Simulation summary

Q: What does HSE06 + spin-orbit coupling give for In0.1875Ga0.8125N/In0.25Al0.5Ga0.25N on In0.1875Ga0.8125N(0001)?
A: The calculated band gap E$_g$ of the first layer is 2.383 eV and the calculated band gap E$_g$ of the second layer is 2.948 eV.